First-principles data

trigonal Mo2ZrVSe8 (space group P-3m1, no. 164) by PBE+rVV10L (remark: another spin order may be lower) => magnetic moment 1.11 μB/formula unit
Al2(C8H22N2)(PO4)2F2 (space group P-1) by r²SCAN+D4 => magnetic moment 0.00 μB/formula unit
hexagonal K2CrF6 by r²SCAN+U => magnetic moment 2.00 μB/formula unit
Ni5GeP (space group P4/mmm) by DFT (PBEsol) => magnetic moment 0.00 μB/formula unit